First-principles data

Calculations on glassy Al₂O₃-SiO₂-BaO (30.7 mol% Al₂O₃ and 23.5 mol% BaO, balance SiO₂) with r2SCAN+rVV10 (remark: a learned potential made the glass; this method failed its lab check; its conductivities tend to be low) yield a Allen-Feldman thermal conductivity (600 K) of 0.920 W/(m K). With r2SCAN+rVV10, we obtain for amorphous Al54Y24Si17B5 oxide (remark: a learned potential made the glass; this method failed its lab check; its conductivities tend to be low) a Allen-Feldman thermal conductivity (100 K) of 0.445 W/(m K), a Allen-Feldman thermal conductivity (150 K) of 0.650 W/(m K), a Allen-Feldman thermal conductivity (200 K) of 0.799 W/(m K), a Allen-Feldman thermal conductivity (250 K) of 0.907 W/(m K), a Allen-Feldman thermal conductivity (400 K) of 1.09 W/(m K) and a Allen-Feldman thermal conductivity (500 K) of 1.15 W/(m K).